DFT results

## HgGeS (space group No. 156)
DFT (r2SCAN) results
unit cell volume: 79.21 Å³
number of atoms in the cell: 3
volume per atom: 26.40 Å³

## CaMgSn₂O₆ (space group No. 146)
DFT (r2SCAN) results
unit cell volume (hexagonal axes, 30 atoms): 360.0 Å³

## CaCdO₂ (space group No. 123)
DFT (r2SCAN) results
unit-cell volume: 57.37 Å³
number of atoms in the cell: 4

## PdAuAgIn (space group No. 216)
MACE-MPA-0 (machine-learned potential) results
volume of the unit cell: 289.0 Å³
number of formula units Z: 4

## Ti₈C₂N₃ (space group No. 12)
DFT (r2SCAN) results
volume of the unit cell: 309.1 Å³
number of atoms in the cell: 26

## FePt3Ga (space group C2/c)
DFT (PBEsol) results
volume of the conventional unit cell: 285.3 Å³
number of atoms in the cell: 20

## Au₂Ag₃Zn₆ (space group No. 12)
DFT (r2SCAN) results
cell volume: 362.7 Å³
number of atoms in the cell: 22
volume per atom: 16.49 Å³

## GeO (space group No. 19)
hybrid DFT (HSE06) results
cell volume (Z = 8): 252.3 Å³